Calculated properties

According to HSE06, NO<sub>2</sub>B<sub>2</sub>F<sub>7</sub> [C2/c] has a theoretical E<sub>g</sub> of 6.18 eV.
At the HISS level, Zn<sub>5</sub>HgMg<sub>2</sub>Se<sub>8</sub> [P3m1] shows a theoretical E<sub>g</sub> of 1.91 eV.
At the LDA level, SrTiF5 [C2/c] (remark: doubtful: the gap is so narrow that the bands may be crossed or inverted) shows a theoretical E<sub>g</sub> of 0.10 eV.
According to GFN1-xTB (tight binding), Ge3Si4C3 [Cm] (at 8 GPa) (remark: doubtful: it relaxed to a cell whose proportions differ from the given one's by over 8%) has a theoretical E<sub>g</sub> of 0.00 eV.